DFT (PBEsol) run on K2SrPbSi2O7 in No. 143 finished: unit-cell volume = 217.8 Å³, number of atoms in the cell = 13
DFT (PBEsol) run on K2MgCdSb2 in P-4m2 finished: volume of the conventional unit cell = 186.6 Å³, number of atoms in the cell = 6, volume per atom = 31.09 Å³
HSE06 hybrid DFT run on ScZrRh2 in No. 225 finished: unit cell volume = 272.6 Å³, number of formula units Z = 4
r2SCAN meta-GGA run on Sr2MgNbO6 in No. 12 finished: volume of the conventional unit cell (20 atoms) = 255.8 Å³
r2SCANh run on KLi2NbO4 in No. 152 finished: conventional cell volume (Z = 3) = 323.8 Å³, volume per atom = 13.49 Å³
r2SCAN+U run on TiVO3 in R-3 finished: unit cell volume (hexagonal axes, 30 atoms) = 314.7 Å³
r2SCAN meta-GGA run on SrMg3(CO3)4 in No. 155 finished: conventional cell volume (hexagonal axes, Z = 3) = 627.6 Å³, volume per atom = 10.46 Å³
r2SCAN meta-GGA run on Pt12InSb3 in No. 42 finished: unit cell volume (Z = 4) = 1077 Å³